Calculated properties

Compound & Symmetry & System & Functional & Remark & Result \\
\hline
Li₂CrF₆ & P2₁/c & - & r2SCAN+U & - & ΔE_hull 0.0 meV/atom; theoretical density 3.25 g/cm3 \\
Cs8Zn3BeTi4O16 & Pm & - & r2SCAN & - & modulus of rigidity 10 GPa; elastic modulus 27 GPa \\
LaMgAu2Zn & I-4m2 & - & r2SCAN & - & unscreened Drude ħω_p 5.42 eV; minimum unscreened plasma energy over polarizations 5.12 eV; lowest-energy plasmon 10.54 eV; negative of the ratio of the real to the imaginary part of the permittivity at 633 nm 0.64; solar absorptance αs (opaque) 31 %; fraction of daylight transmitted by a 10-nm-thick film 35 % \\
Pt₃Nb–a-ZrO₂ interface & - & - & r2SCAN & a learned potential made the glass & workfunction of the detached gate metal 4.68 eV; work of separation with slabs frozen at the interface geometry 2.22 J m-2 \\
Pu₇AsBr₁₂ & R-3 & - & r2SCAN+U & - & ⟨V_Bader⟩(Pu) 24.4 Å³; ⟨V_Bader⟩(As) 33.5 Å³; ⟨V_Bader⟩(Br) 41.4 Å³ \\
Pb₅Se₃Te₂ & Immm & - & GFN1-xTB (tight binding) & - & cell volume per atom 27.6 Å3/atom \\
Pb₃SnS₂Se₂ & Pmm2 & uniaxially strained by +1% along [100] & PBEsol & - & strain energy 0.425 meV/atom; uniaxial tensile stress (negative in compression) 0.424 GPa \\
a-Sb₄₂Te₃₅Ge₂₃ & - & - & r2SCAN+rVV10 & a learned potential made the glass; its conductivities tend to be high & minimum thermal conductivity at room temperature (Cahill-Pohl model) 0.29 W/(m·K); Cahill-Pohl minimum thermal conductivity at high temperature 0.29 W/(m·K); longitudinal sound speed cL 2.51 km s⁻¹; vT 1.39 km s⁻¹ \\
Y₃Ni₂In₄ & P-6 & - & r2SCAN & metallic, and in good metals electrons carry most of the heat & K/G 1.82; speed of sound (longitudinal) 4.45 km s⁻¹; speed of sound (transverse waves) 2.51 km s⁻¹; vm 2.79 km s⁻¹; Debye temperature 298 K; κ_min 0.68 W/(m·K) \\
Mg₂TeS & R3m & electrons in the conduction band & r2SCAN+SOC & - & S (600 K, doping 1e+18 cm⁻³) -414 μV/K; S (600 K, doping 1e+19 cm⁻³) -223 μV/K; S (600 K, doping 1e+20 cm⁻³) -78 μV/K \\
Ti2Mn4Ga3 & C2/m & - & r2SCAN & - & modulus of rigidity 59.2 GPa; elastic modulus 146 GPa; transverse contraction ratio 0.23; theoretical density 6.48 g/cm3; modulus of hydrostatic compression 90.7 GPa; universal elastic anisotropy (AU) 1.8 \\
SrCuF4 & I41/a & - & r2SCAN+U & - & n(Cu 3d) per atom summed over filled states 9.1; VBM-referenced center of mass of the occupied Cu 3d partial DOS -2.15 eV; n(F 2p) per atom summed over filled states 5.7; VBM-referenced center of mass of the occupied F 2p partial DOS -1.76 eV \\
Rh3Pt12Zn & P4/mmm & - & r2SCAN & - & worst-axis resistivity scaling figure of merit ρ0 × λ 13.0 ×10⁻¹⁶ Ω m²; transport spin polarization Pt 2 % \\
LiAlO2 & R-3m & (01-15) surface & r2SCAN & - & VBM depth below vacuum 5.59 eV \\
KMnPuBr6 & P-31c & - & r2SCAN+U & - & cell volume per atom 35.8 Å3/atom \\
BaPdWO₆ & P312 & - & r2SCAN & signs depend on the cell's orientation & second harmonic generation (SHG) coefficient d22 3.50 pm/V \\